Computed values

Within PBE+U, Sr2ScCrO5 [#46] is found to have a unit-cell volume of 537.1 Å³, a number of formula units Z of 4 and a volume per atom of 14.92 Å³.
RbKCdO2 [#107] was studied in PBEsol, where its unit cell volume (Z = 2) equals 224.9 Å³.